Computed values

At the r2SCAN meta-GGA level, hexagonal YCu3Al2 (P6/mmm) shows a zz component of the Al electric-field-gradient tensor in its principal axis system of -2.07 ×10²¹ V/m², an EFG asymmetry parameter η at the Al site of 0.00, an absolute value of the nuclear quadrupole coupling constant of aluminum of 7.32 MHz and a highest Al NQR frequency of 2.20 MHz.
According to r2SCAN meta-GGA, BaCu3S3 (Pm-3n) has a zz component of the Ba electric-field-gradient tensor in its principal axis system of 0.00 ×10²¹ V/m², a zz component of the Cu electric-field-gradient tensor in its principal axis system of -0.46 ×10²¹ V/m², an EFG asymmetry parameter η at the Cu site of 0.00, an absolute value of the nuclear quadrupole coupling constant of copper of 2.47 MHz, a highest Cu NQR frequency of 1.23 MHz and a zz component of the S electric-field-gradient tensor in its principal axis system of 3.74 ×10²¹ V/m².
At the r2SCAN meta-GGA level, Mg3ZnO4 (P-43m) shows a zz component of the Mg electric-field-gradient tensor in its principal axis system of -0.061 ×10²¹ V/m², an EFG asymmetry parameter η at the Mg site of 0.00, an absolute value of the nuclear quadrupole coupling constant of magnesium of 0.292 MHz, a highest Mg NQR frequency of 0.088 MHz, a zz component of the Zn electric-field-gradient tensor in its principal axis system of 0.00 ×10²¹ V/m² and a zz component of the O electric-field-gradient tensor in its principal axis system of 3.69 ×10²¹ V/m².
At the r2SCAN+rVV10 level, monoclinic AgInSn2Se6 (C2/c) shows a zz component of the Sn electric-field-gradient tensor in its principal axis system of 5.46 ×10²¹ V/m² and an EFG asymmetry parameter η at the Sn site of 0.51.
According to r2SCAN+rVV10, monoclinic platinum dinitrate (Pt(NO3)2) (P21/c) has a zz component of the N electric-field-gradient tensor in its principal axis system of -2.11 ×10²¹ V/m², an EFG asymmetry parameter η at the N site of 0.88, an absolute value of the nuclear quadrupole coupling constant of nitrogen of 1.04 MHz and a highest N NQR frequency of 1.01 MHz.
According to r2SCAN meta-GGA, orthorhombic CaIr5Zn7 (Imm2) has a zz component of the Ca electric-field-gradient tensor in its principal axis system of 1.30 ×10²¹ V/m², an EFG asymmetry parameter η at the Ca site of 0.25, an absolute value of the nuclear quadrupole coupling constant of calcium of 1.28 MHz and a highest Ca NQR frequency of 0.273 MHz.
At the r2SCAN meta-GGA level, tetragonal SrFe4Al8 (I4/mmm) shows a zz component of the Sr electric-field-gradient tensor in its principal axis system of 5.56 ×10²¹ V/m², an EFG asymmetry parameter η at the Sr site of 0.00, an absolute value of the nuclear quadrupole coupling constant of strontium of 41.0 MHz, a highest Sr NQR frequency of 6.83 MHz, a zz component of the Fe electric-field-gradient tensor in its principal axis system of -3.79 ×10²¹ V/m² and an EFG asymmetry parameter η at the Fe site of 0.47.
According to r2SCAN meta-GGA, AgPN2 (I-42d) has a zz component of the Ag electric-field-gradient tensor in its principal axis system of 8.84 ×10²¹ V/m², an EFG asymmetry parameter η at the Ag site of 0.00, a zz component of the P electric-field-gradient tensor in its principal axis system of -0.46 ×10²¹ V/m², an EFG asymmetry parameter η at the P site of 0.00, a zz component of the N electric-field-gradient tensor in its principal axis system of 5.64 ×10²¹ V/m² and an EFG asymmetry parameter η at the N site of 0.56.
At the r2SCAN meta-GGA level, hexagonal Y3Mg3Ir2Cu (P-62m) shows a zz component of the Cu electric-field-gradient tensor in its principal axis system of 1.38 ×10²¹ V/m², an EFG asymmetry parameter η at the Cu site of 0.00, an absolute value of the nuclear quadrupole coupling constant of copper of 7.33 MHz and a highest Cu NQR frequency of 3.67 MHz.
At the r2SCAN meta-GGA level, Ba2YbSeO6 (Fm-3m) shows a zz component of the Ba electric-field-gradient tensor in its principal axis system of -1.56 ×10²¹ V/m², an EFG asymmetry parameter η at the Ba site of 0.08, an absolute value of the nuclear quadrupole coupling constant of barium of 8.89 MHz, a highest Ba NQR frequency of 4.45 MHz, a zz component of the Se electric-field-gradient tensor in its principal axis system of -0.47 ×10²¹ V/m² and an EFG asymmetry parameter η at the Se site of 0.09.
According to r2SCAN meta-GGA, Ba2SrNb5O15 (P4/mbm) has a zz component of the Ba electric-field-gradient tensor in its principal axis system of 10.2 ×10²¹ V/m², an EFG asymmetry parameter η at the Ba site of 0.49, an absolute value of the nuclear quadrupole coupling constant of barium of 58.2 MHz, a highest Ba NQR frequency of 30.2 MHz, a zz component of the Sr electric-field-gradient tensor in its principal axis system of 0.18 ×10²¹ V/m² and an EFG asymmetry parameter η at the Sr site of 0.00.
According to r2SCAN meta-GGA, monoclinic Sc3Ag2Ga4 (C2/m) has a zz component of the Ag electric-field-gradient tensor in its principal axis system of 13.0 ×10²¹ V/m² and an EFG asymmetry parameter η at the Ag site of 0.03.
According to r2SCAN meta-GGA, hexagonal KRhO2 (P63/mmc) has a zz component of the K electric-field-gradient tensor in its principal axis system of -5.42 ×10²¹ V/m², an EFG asymmetry parameter η at the K site of 0.00, an absolute value of the nuclear quadrupole coupling constant of potassium of 7.91 MHz, a highest K NQR frequency of 3.95 MHz, a zz component of the Rh electric-field-gradient tensor in its principal axis system of -1.65 ×10²¹ V/m² and an EFG asymmetry parameter η at the Rh site of 0.00.
At the r2SCAN+rVV10 level, monoclinic C8H5MnO3 (P21/c) shows a zz component of the Mn electric-field-gradient tensor in its principal axis system of 7.39 ×10²¹ V/m², an EFG asymmetry parameter η at the Mn site of 0.03, an absolute value of the nuclear quadrupole coupling constant of manganese of 59.0 MHz and a highest Mn NQR frequency of 17.7 MHz.
At the r2SCAN+rVV10 level, monoclinic ZrVS4 (C2/m) shows a zz component of the Zr electric-field-gradient tensor in its principal axis system of -3.02 ×10²¹ V/m², an EFG asymmetry parameter η at the Zr site of 0.81, an absolute value of the nuclear quadrupole coupling constant of zirconium of 12.9 MHz, a highest Zr NQR frequency of 3.51 MHz, a zz component of the V electric-field-gradient tensor in its principal axis system of -3.07 ×10²¹ V/m² and an EFG asymmetry parameter η at the V site of 0.25.
According to r2SCAN meta-GGA, cubic RbNa4Ag3F12 (Im-3) has a zz component of the Rb electric-field-gradient tensor in its principal axis system of 0.00 ×10²¹ V/m², a zz component of the Na electric-field-gradient tensor in its principal axis system of 0.47 ×10²¹ V/m², an EFG asymmetry parameter η at the Na site of 0.00, an absolute value of the nuclear quadrupole coupling constant of sodium of 1.19 MHz, a highest Na NQR frequency of 0.594 MHz and a zz component of the Ag electric-field-gradient tensor in its principal axis system of -9.61 ×10²¹ V/m².
According to r2SCAN meta-GGA, tetragonal ZrTi2ZnC (P4/mmm) has a zz component of the C electric-field-gradient tensor in its principal axis system of 0.23 ×10²¹ V/m² and an EFG asymmetry parameter η at the C site of 0.09.
At the r2SCAN+rVV10 level, triclinic C12H16AuNS (P-1) shows a zz component of the N electric-field-gradient tensor in its principal axis system of 0.81 ×10²¹ V/m², an absolute value of the nuclear quadrupole coupling constant of nitrogen of 0.399 MHz, a zz component of the S electric-field-gradient tensor in its principal axis system of 17.9 ×10²¹ V/m² and an EFG asymmetry parameter η at the S site of 0.58.
According to r2SCAN meta-GGA, Ca2ZrRh3 (Cmmm) has a zz component of the Zr electric-field-gradient tensor in its principal axis system of 1.30 ×10²¹ V/m², an EFG asymmetry parameter η at the Zr site of 0.11, an absolute value of the nuclear quadrupole coupling constant of zirconium of 5.52 MHz and a highest Zr NQR frequency of 1.65 MHz.
At the r2SCAN meta-GGA level, monoclinic ZnMnGa4S8 (C2) shows a zz component of the Zn electric-field-gradient tensor in its principal axis system of 1.40 ×10²¹ V/m², an EFG asymmetry parameter η at the Zn site of 0.14, an absolute value of the nuclear quadrupole coupling constant of zinc of 4.13 MHz, a highest Zn NQR frequency of 1.23 MHz, a zz component of the Mn electric-field-gradient tensor in its principal axis system of 1.24 ×10²¹ V/m² and an EFG asymmetry parameter η at the Mn site of 0.25.
At the r2SCAN+U level, triclinic LiNpVO6 (P-1) shows a zz component of the Li electric-field-gradient tensor in its principal axis system of -0.07 ×10²¹ V/m², an EFG asymmetry parameter η at the Li site of 0.30, an absolute value of the nuclear quadrupole coupling constant of lithium of 0.068 MHz, a highest Li NQR frequency of 0.034 MHz, a zz component of the V electric-field-gradient tensor in its principal axis system of 1.38 ×10²¹ V/m² and an EFG asymmetry parameter η at the V site of 0.25.
According to r2SCAN meta-GGA, Ni2AgIn2 (P4/mbm) has a zz component of the In electric-field-gradient tensor in its principal axis system of 10.4 ×10²¹ V/m², an EFG asymmetry parameter η at the In site of 0.80, an absolute value of the nuclear quadrupole coupling constant of indium of 194 MHz and a highest In NQR frequency of 30.6 MHz.
According to r2SCAN meta-GGA, orthorhombic KBeMnSe3 (Cmcm) has a zz component of the K electric-field-gradient tensor in its principal axis system of -1.40 ×10²¹ V/m², an EFG asymmetry parameter η at the K site of 0.72, an absolute value of the nuclear quadrupole coupling constant of potassium of 2.05 MHz, a highest K NQR frequency of 1.11 MHz, a zz component of the Be electric-field-gradient tensor in its principal axis system of -0.11 ×10²¹ V/m² and an EFG asymmetry parameter η at the Be site of 0.53.
At the r2SCAN meta-GGA level, hexagonal Sc3Pd5Ag (P63/mcm) shows a zz component of the Sc electric-field-gradient tensor in its principal axis system of 1.85 ×10²¹ V/m², an EFG asymmetry parameter η at the Sc site of 0.50, an absolute value of the nuclear quadrupole coupling constant of scandium of 9.84 MHz, a highest Sc NQR frequency of 2.05 MHz, a zz component of the Ag electric-field-gradient tensor in its principal axis system of -1.94 ×10²¹ V/m² and an EFG asymmetry parameter η at the Ag site of 0.00.